{"formula": "MgSeO4", "sg": "Cmce", "case": "at 300 K", "xc": "r²SCAN", "third-order force as a percentage of the second-order force for classical thermal displacements": 14, "four-phonon share of heat-carrying phonon scattering in per cent": 20, "Wigner coherence term as a percentage of total κL": 28}